Simulation summary

Q: What does r2SCAN+rVV10 shifted to the HSE06 gap give for GdAtCl2 in C2/m?
A: The refractive index at long wavelengths is 1.88, the electronic permittivity is 3.55, the refractive index at 589 nm is 1.93, the birefringence at long wavelengths is 0.113, the birefringence at 589 nm is 0.132 and the Abbe number is 26.

Task: estimate the DFT (r2SCAN) result for RhIr4 in I4/m.
Answer: permittivity at 633 nm (ε1) -25 and permittivity at 633 nm (ε2) 38

Task: estimate the DFT (r2SCAN) result for LaNbRu in P4/nmm.
Answer: mean interband ε2 from 800 to 2500 nm 27

Q: What does DFT (r2SCAN) give for Ba3IrO6 in C2/m?
A: The electrons per atom (filled shells, Ba 5p) is 5.8, the band centre from the valence band top (filled shells, Ba 5p) is -11.41 eV, the electrons per atom (filled shells, Ir 5d) is 6.0, the band centre from the valence band top (filled shells, Ir 5d) is -4.85 eV, the electrons per atom (filled shells, O 2p) is 5.1 and the band centre from the valence band top (filled shells, O 2p) is -2.41 eV.

Q: What does HSE06 + spin-orbit coupling give for SrCa2SbN in P4/mmm?
A: The undoped Seebeck coefficient (a, 900 K) is -14 μV/K, the undoped Seebeck coefficient (c, 600 K) is -158 μV/K and the undoped Seebeck coefficient (c, 900 K) is -124 μV/K.

Q: What does r2SCAN with HSE06 band edges give for Eu on Sr's site in SrTiO3 in R-3c (in the growth that favours it most) (remark: By its imaginary polar vibration the perfect crystal would distort at 0 K, and these numbers are for the undistorted form)?
A: The formation energy with Fermi level at valence band top (charge +2) is -2.19 eV, the formation energy with Fermi level at valence band top (charge +1) is -2.26 eV, the formation energy with Fermi level at valence band top (charge 0) is -0.05 eV and the formation energy with Fermi level at valence band top (charge -1) is 3.69 eV.

Q: What does DFT (r2SCAN) give for B6Ba2MgO12 in R-3 (absolute temperature 600 K)?
A: The frequency below which heat is carried (50%) is 57 cm-1.

Task: estimate the DFT (r2SCAN) result for Ca4Pb3Tl in P4/mmm.
Answer: width of hyperbolic range 0.00 eV and mean interband ε2 from 800 to 2500 nm 35

Q: What does DFT (PBEsol) give for LaOs4Y in F-43m (superlattice with 1/1 periodicity)?
A: The energy of formation is -0.08 eV/atom.

Q: What does DFT (r2SCAN) give for SrZrO3 in C2/c?
A: The electronic permittivity by r2SCAN is 3.28.

Task: estimate the r2SCAN+rVV10 result for RbSe4Y in P4/nbm.
Answer: volume 27.7 Å³/atom

Q: What does DFT (r2SCAN) give for ScMgAgSn in Pmmm?
A: The interband ε2 (3 eV) is 13 and the interband ε2 (5 eV) is 8.5.

Q: What does hybrid DFT (HSE06) give for KMo2N12NbSi6 in P-62m?
A: The theoretical band gap is 2.32 eV.

Task: estimate the DFT (r2SCAN) result for ordered Ba1.5Ca0.5PN3 in P-3m1.
Answer: hole mass (in the ab plane) 0.69 m_e and hole mass (along c) 13 m_e

Q: What does DFT (r2SCAN) give for BiMgRh2 in I4/mmm?
A: The elastic constant (C11) is 200 GPa, the elastic constant (C12) is 99.7 GPa, the elastic constant (C13) is 116 GPa, the elastic constant (C33) is 189 GPa, the elastic constant (C44) is 64.0 GPa and the elastic constant (C66) is 88.0 GPa.

Q: What does DFT (r2SCAN) give for LuNi4Cu3O12 in Im-3?
A: The volume is 9.0 Å³/atom.

Q: What does DFT (r2SCAN) give for Al4Cu3Rh in P4/mmm?
A: The elastic constant (C11) is 187 GPa, the elastic constant (C12) is 139 GPa, the elastic constant (C13) is 132 GPa, the elastic constant (C33) is 180 GPa, the elastic constant (C44) is 103 GPa and the elastic constant (C66) is 92.6 GPa.

Task: estimate the hybrid DFT (HSE06) result for Cu_i-C_O in alpha-quartz silica (remark: C_O–Cu_i(+3) may not be converged; the host may rearrange around C_O–Cu_i(+3); shallow levels aren't counted).
Answer: highest stable charge 3 e

Q: What does r2SCAN+SOC give for GaLa2Si3 in Pmm2?
A: The density of states within about 0.2 eV of the Fermi level is 0.538 states/eV per atom.

Task: estimate the DFT (r2SCAN) result for CaCsO4V in P21/m.
Answer: energy above hull 0.0 meV/atom, cohesive energy 5.50 eV/atom and density 3.65 g/cm³

Task: estimate the DFT (r2SCAN) result for RbYSiO4 in P21/m.
Answer: mean electron mass 0.53 m_e

Task: estimate the DFT (r2SCAN) result for Al2La3Si4 in C2/m.
Answer: plasma frequency 3.86 eV, rms Fermi velocity 4.99 ×10⁵ m/s, resistivity times mean free path 18.0 ×10⁻¹⁶ Ω m², lowest plasma frequency 3.21 eV, highest plasma frequency 4.34 eV and resistivity times mean free path along best axis 14.7 ×10⁻¹⁶ Ω m²

Task: estimate the r2SCAN + spin-orbit coupling result for mobile holes (h⁺) in KCuO2 (potassium cuprate(III)) in Cmcm (remark: The undoped crystal's own electrons and holes change the coefficient by 10 μV/K or more up to 10¹⁸ per cm³ at 900 K, and the second set's often at heavier doping and lower temperature too. Those values hang on the gap, and on giving electrons and holes the same relaxation time. r2SCAN usually makes a gap too narrow. HSE06 gives these bands a gap of 2.97 eV).
Answer: Seebeck coefficient at 900 K (doping 1e+18 per cm³) 372 μV/K, Seebeck coefficient at 900 K (doping 1e+19 per cm³) 650 μV/K, Seebeck coefficient at 900 K (doping 1e+20 per cm³) 461 μV/K and Seebeck coefficient at 900 K (doping 1e+21 per cm³) 264 μV/K

Task: estimate the DD-RSH-CAM result for O_Sb in KSb in P21/c (site multiplicity 4, Wyckoff letter e, coordinates 0.32 0.6 0.29).
Answer: transition level above valence band (+1/0) 0.62 eV, transition level below conduction band (+1/0) 0.86 eV, transition level above valence band (0/-1) 0.81 eV and transition level below conduction band (0/-1) 0.67 eV